DFT results

Calculations on C6H6CdN8O4 (C2/c) with r2SCAN+rVV10 yield a formation enthalpy of -0.27 eV per atom.